Computed values

crystal & space group & case & theory & result & expt. \\
\hline
Ti2Pt2AlSb & I-42d & at 300 K & r2SCAN meta-GGA & lattice contribution to the thermal conductivity parallel to a 16 W m⁻¹ K⁻¹; LTC along the b-axis 16 W m⁻¹ K⁻¹; lattice part of the thermal conductivity along c 15 W m⁻¹ K⁻¹ & - \\
trigonal LiMgAlH6 & P321 & 600 K & r2SCAN meta-GGA & lattice contribution to the thermal conductivity parallel to a 4.6 W m⁻¹ K⁻¹; LTC along the b-axis 4.6 W m⁻¹ K⁻¹; lattice part of the thermal conductivity along c 5.3 W m⁻¹ K⁻¹ & - \\
CuInS2 & Pna21 & at 300 K & r2SCAN meta-GGA & lattice heat conductivity 8.1 W m⁻¹ K⁻¹; lattice thermal conductivity κl in the absence of isotopic disorder 8.2 W m⁻¹ K⁻¹; lattice thermal conductivity including grain-boundary scattering (100 nm grains) 3.4 W m⁻¹ K⁻¹; thermal diffusivity α (lattice only) 4.5 mm²/s; CV per unit volume 1.79 MJ/(m³ K); specific-heat-weighted anharmonic phonon linewidth in percent of frequency 1.8 & CuInS2 (chalcopyrite, I-42d): thermal conductivity 0.037 W/(cm K) \\
monoclinic NiGeSe3 & C2/m & 600 K & r²SCAN+rVV10 & lattice heat conductivity 3.4 W m⁻¹ K⁻¹; lattice thermal conductivity κl in the absence of isotopic disorder 3.4 W m⁻¹ K⁻¹; lattice thermal conductivity including grain-boundary scattering (100 nm grains) 2.8 W m⁻¹ K⁻¹; thermal diffusivity α (lattice only) 1.9 mm²/s; CV per unit volume 1.75 MJ/(m³ K); specific-heat-weighted anharmonic phonon linewidth in percent of frequency 2.5 & - \\
rhombohedral K4BeAs2 & R-3m & 300 K & r²SCAN+rVV10 & lattice heat conductivity 1.4 W m⁻¹ K⁻¹; lattice thermal conductivity κl in the absence of isotopic disorder 1.4 W m⁻¹ K⁻¹; lattice thermal conductivity including grain-boundary scattering (100 nm grains) 1.1 W m⁻¹ K⁻¹; thermal diffusivity α (lattice only) 1.2 mm²/s; CV per unit volume 1.15 MJ/(m³ K); specific-heat-weighted anharmonic phonon linewidth in percent of frequency 3.2 & - \\
Cu2BeSiTe4 & I-42m & at 600 K & r²SCAN+rVV10 & lattice heat conductivity 6.3 W m⁻¹ K⁻¹; lattice thermal conductivity κl in the absence of isotopic disorder 6.4 W m⁻¹ K⁻¹; lattice thermal conductivity including grain-boundary scattering (100 nm grains) 3.5 W m⁻¹ K⁻¹; thermal diffusivity α (lattice only) 3.9 mm²/s; CV per unit volume 1.64 MJ/(m³ K); specific-heat-weighted anharmonic phonon linewidth in percent of frequency 2.6 & - \\
hexagonal MgAs2O6 & P63/mcm & 600 K & r2SCAN meta-GGA & lattice contribution to the thermal conductivity parallel to a 8.8 W m⁻¹ K⁻¹; LTC along the b-axis 8.8 W m⁻¹ K⁻¹; lattice part of the thermal conductivity along c 4.6 W m⁻¹ K⁻¹ & - \\
hexagonal CsAs4O6I & P6/mmm & 300 K & r²SCAN+rVV10 & lattice heat conductivity 5.6 W m⁻¹ K⁻¹; lattice thermal conductivity κl in the absence of isotopic disorder 5.6 W m⁻¹ K⁻¹; lattice thermal conductivity including grain-boundary scattering (100 nm grains) 4.5 W m⁻¹ K⁻¹; thermal diffusivity α (lattice only) 3.3 mm²/s; CV per unit volume 1.70 MJ/(m³ K); specific-heat-weighted anharmonic phonon linewidth in percent of frequency 1.8 & - \\
monoclinic PdSiSeS2 & C2/m & 300 K & r²SCAN+rVV10 & lattice heat conductivity 14 W m⁻¹ K⁻¹; lattice thermal conductivity κl in the absence of isotopic disorder 14 W m⁻¹ K⁻¹; lattice thermal conductivity including grain-boundary scattering (100 nm grains) 8.0 W m⁻¹ K⁻¹; thermal diffusivity α (lattice only) 8.2 mm²/s; CV per unit volume 1.66 MJ/(m³ K); specific-heat-weighted anharmonic phonon linewidth in percent of frequency 0.64 & - \\
monoclinic BaLa2IrO6(O2) & P2/m & 600 K & r2SCAN meta-GGA & lattice heat conductivity 1.7 W m⁻¹ K⁻¹; lattice thermal conductivity κl in the absence of isotopic disorder 1.7 W m⁻¹ K⁻¹; lattice thermal conductivity including grain-boundary scattering (100 nm grains) 1.5 W m⁻¹ K⁻¹; thermal diffusivity α (lattice only) 0.60 mm²/s; CV per unit volume 2.85 MJ/(m³ K); specific-heat-weighted anharmonic phonon linewidth in percent of frequency 6.4 & - \\
monoclinic CuGaSeS & Cc & 300 K & r2SCAN meta-GGA & lattice contribution to the thermal conductivity parallel to a 7.5 W m⁻¹ K⁻¹; LTC along the b-axis 6.5 W m⁻¹ K⁻¹; lattice part of the thermal conductivity along c 8.0 W m⁻¹ K⁻¹ & - \\
o'-P2O5 & Pnma & 600 K & r²SCAN+rVV10 & lattice contribution to the thermal conductivity parallel to a 2.1 W m⁻¹ K⁻¹; LTC along the b-axis 7.1 W m⁻¹ K⁻¹; lattice part of the thermal conductivity along c 2.9 W m⁻¹ K⁻¹ & - \\
ilmenite-type MgTiO3 & - & 600 K & r2SCAN meta-GGA & lattice heat conductivity 5.9 W m⁻¹ K⁻¹; lattice thermal conductivity κl in the absence of isotopic disorder 5.9 W m⁻¹ K⁻¹; lattice thermal conductivity including grain-boundary scattering (100 nm grains) 4.7 W m⁻¹ K⁻¹; thermal diffusivity α (lattice only) 1.6 mm²/s; CV per unit volume 3.71 MJ/(m³ K); specific-heat-weighted anharmonic phonon linewidth in percent of frequency 4.2 & - \\
tetragonal YbAsO4 & I41/amd & 600 K & r2SCAN meta-GGA & lattice heat conductivity 4.5 W m⁻¹ K⁻¹; lattice thermal conductivity κl in the absence of isotopic disorder 4.5 W m⁻¹ K⁻¹; lattice thermal conductivity including grain-boundary scattering (100 nm grains) 3.5 W m⁻¹ K⁻¹; thermal diffusivity α (lattice only) 1.5 mm²/s; CV per unit volume 2.96 MJ/(m³ K); specific-heat-weighted anharmonic phonon linewidth in percent of frequency 3.7 & - \\
rhombohedral SrGa2P2 & R-3m & 600 K & r2SCAN meta-GGA & lattice contribution to the thermal conductivity parallel to a 5.3 W m⁻¹ K⁻¹; LTC along the b-axis 5.3 W m⁻¹ K⁻¹; lattice part of the thermal conductivity along c 4.6 W m⁻¹ K⁻¹ & - \\
orthorhombic Ca3SnH2 & Cmcm & 300 K & r2SCAN meta-GGA & lattice heat conductivity 2.4 W m⁻¹ K⁻¹; lattice thermal conductivity κl in the absence of isotopic disorder 2.5 W m⁻¹ K⁻¹; lattice thermal conductivity including grain-boundary scattering (100 nm grains) 1.8 W m⁻¹ K⁻¹; thermal diffusivity α (lattice only) 1.8 mm²/s; CV per unit volume 1.33 MJ/(m³ K); specific-heat-weighted anharmonic phonon linewidth in percent of frequency 2.2 & - \\
monoclinic Hf2TeS6 & C2/m & 300 K & r²SCAN+rVV10 & lattice contribution to the thermal conductivity parallel to a 3.3 W m⁻¹ K⁻¹; LTC along the b-axis 5.5 W m⁻¹ K⁻¹; lattice part of the thermal conductivity along c 2.5 W m⁻¹ K⁻¹ & - \\
monoclinic Cu3(OH)2F4 & P21/c & 300 K & r2SCAN meta-GGA & lattice heat conductivity 2.9 W m⁻¹ K⁻¹; lattice thermal conductivity κl in the absence of isotopic disorder 2.9 W m⁻¹ K⁻¹; lattice thermal conductivity including grain-boundary scattering (100 nm grains) 2.4 W m⁻¹ K⁻¹; thermal diffusivity α (lattice only) 1.0 mm²/s; CV per unit volume 2.92 MJ/(m³ K); specific-heat-weighted anharmonic phonon linewidth in percent of frequency 3.1 & - \\
hexagonal Mg2Co3O8 & P63mc & 300 K & r²SCAN+U & lattice heat conductivity 24 W m⁻¹ K⁻¹; lattice thermal conductivity κl in the absence of isotopic disorder 24 W m⁻¹ K⁻¹; lattice thermal conductivity including grain-boundary scattering (100 nm grains) 12 W m⁻¹ K⁻¹; thermal diffusivity α (lattice only) 8.2 mm²/s; CV per unit volume 2.89 MJ/(m³ K); specific-heat-weighted anharmonic phonon linewidth in percent of frequency 0.66 & - \\
hexagonal Cs3Nb2Cl9 & P63/mmc & 300 K & r²SCAN+rVV10 & lattice heat conductivity 0.57 W m⁻¹ K⁻¹; lattice thermal conductivity κl in the absence of isotopic disorder 0.58 W m⁻¹ K⁻¹; lattice thermal conductivity including grain-boundary scattering (100 nm grains) 0.49 W m⁻¹ K⁻¹; thermal diffusivity α (lattice only) 0.42 mm²/s; CV per unit volume 1.35 MJ/(m³ K); specific-heat-weighted anharmonic phonon linewidth in percent of frequency 4.1 & - \\
monoclinic AgZnGaS3 & Cm & 600 K & r2SCAN meta-GGA & lattice contribution to the thermal conductivity parallel to a 1.1 W m⁻¹ K⁻¹; LTC along the b-axis 1.6 W m⁻¹ K⁻¹; lattice part of the thermal conductivity along c 1.1 W m⁻¹ K⁻¹ & - \\
Sn3O4 & Pbam & at 600 K & r2SCAN meta-GGA & lattice contribution to the thermal conductivity parallel to a 1.3 W m⁻¹ K⁻¹; LTC along the b-axis 2.2 W m⁻¹ K⁻¹; lattice part of the thermal conductivity along c 5.6 W m⁻¹ K⁻¹ & - \\
β-YF3-type YbF3 & - & 600 K & r2SCAN meta-GGA & lattice heat conductivity 2.3 W m⁻¹ K⁻¹; lattice thermal conductivity κl in the absence of isotopic disorder 2.3 W m⁻¹ K⁻¹; lattice thermal conductivity including grain-boundary scattering (100 nm grains) 2.1 W m⁻¹ K⁻¹; thermal diffusivity α (lattice only) 0.68 mm²/s; CV per unit volume 3.37 MJ/(m³ K); specific-heat-weighted anharmonic phonon linewidth in percent of frequency 7.1 & - \\
monoclinic SrMn3(P2O7)2 & P21/c & 300 K & r²SCAN+U & lattice contribution to the thermal conductivity parallel to a 2.5 W m⁻¹ K⁻¹; LTC along the b-axis 2.1 W m⁻¹ K⁻¹; lattice part of the thermal conductivity along c 2.5 W m⁻¹ K⁻¹ & - \\